r2SCAN run on PdAg2Br3Cl3 (space group P31m, no. 157) finished: cell volume = 214.4 Å³, number of formula units Z = 1
r2SCAN run on SnPdTi2 (space group I4/mmm, no. 139) finished: cell volume = 138.0 Å³, number of formula units Z = 2
r²SCAN+rVV10 run on AlCdMg2LiS5 (space group C2, no. 5) finished: unit cell volume (Z = 4) = 870.0 Å³, volume per atom = 21.75 Å³
r2SCAN run on cubic strontium hafnium oxide (space group Pm-3m, no. 221) finished: unit-cell volume (Z = 1) = 69.17 Å³
r2SCAN run on Na2Sb4O7 (space group C2/c, no. 15) finished: unit cell volume = 953.7 Å³, number of atoms in the cell = 52
PBEsol run on Sr4Ag3Ga (space group Pmm2) finished: conventional cell volume (8 atoms) = 241.1 Å³
r2SCAN run on Ga2Ti2Sn2O9 (space group Pbam) finished: unit cell volume = 393.6 Å³, number of formula units Z = 2
rVV10 run on RuZrCl6 (space group P31m, no. 157) finished: volume of the conventional unit cell = 197.3 Å³, number of atoms in the cell = 8
PBE+U run on V3Co2Sr5O14 (space group P-3m1, no. 164) finished: unit cell volume = 332.2 Å³, number of atoms in the cell = 24
PBE run on Sc9Ga2YN12 (space group C2/m, no. 12) finished: unit cell volume (48 atoms) = 556.1 Å³, volume per atom = 11.59 Å³
SevenNet-l3i5 (machine-learned potential) run on Mn3NiN (space group P-4m2) (remark: doubtful) finished: unit-cell volume = 56.48 Å³, number of atoms in the cell = 5
rev-vdW-DF2 run on InB3N4 (space group P-6m2, no. 187) finished: cell volume (Z = 1) = 96.99 Å³, volume per atom = 12.12 Å³
HSE06+D3(BJ) run on GaInSe2 (space group R3m, no. 160) finished: unit-cell volume (hexagonal axes) = 618.2 Å³, number of formula units Z = 6, volume per atom = 25.76 Å³
r2SCAN run on Sn4Ni15V (space group P4/mmm, no. 123) finished: volume of the conventional unit cell = 244.0 Å³, number of atoms in the cell = 20, volume per atom = 12.20 Å³
PBE run on Zr2GeSiO8 (space group I-4, no. 82) finished: unit-cell volume = 251.3 Å³, number of formula units Z = 2
Tersoff (force field) run on 2H-gallium monoarsenide finished: conventional cell volume = 90.31 Å³, number of formula units Z = 2, volume per atom = 22.58 Å³
r2SCAN run on NiMg3O4 (space group Pm-3m, no. 221) finished: cell volume (8 atoms) = 73.44 Å³, volume per atom = 9.180 Å³
PBEsol run on NbScGe2Te2 (space group P4mm, no. 99) finished: cell volume V = 121.2 Å³, number of formula units Z = 1, volume per atom = 20.21 Å³
PBEsol run on SnCoAu2 (space group Fm-3m, no. 225) (remark: not the ground state) finished: volume of the unit cell (16 atoms) = 266.4 Å³
PBEsol run on Fe2PtPdNi2 (space group P4/mmm) finished: unit-cell volume = 74.16 Å³, number of formula units Z = 1, volume per atom = 12.36 Å³
PBE run on Mo2Ni (space group I4/mmm, no. 139) finished: cell volume V = 86.46 Å³, number of formula units Z = 2, volume per atom = 14.41 Å³
PBE run on In2AuSb2 (space group C2/c, no. 15) finished: conventional cell volume = 528.2 Å³, number of atoms in the cell = 20, volume per atom = 26.41 Å³
rev-vdW-DF2 run on GePb6C7 (space group R3m, no. 160) finished: unit-cell volume (hexagonal axes) = 747.3 Å³, number of atoms in the cell = 42, volume per atom = 17.79 Å³
SevenNet-l3i5 (machine-learned potential) run on Al2Nb3Ti3C4 (space group P3m1, no. 156) finished: cell volume V = 158.8 Å³, number of formula units Z = 1